Computed values

DFT-r2SCAN predicts that Ba3Ta4O12 in Im-3m has a quadrupole coupling size (Ta) of 537 MHz, a highest NQR line (Ta) of 115 MHz, a field gradient Vzz (O) of 2.04 ×10²¹ V/m², a field gradient's asymmetry (O) of 0.60, a quadrupole coupling size (O) of 1.27 MHz and a highest NQR line (O) of 0.358 MHz.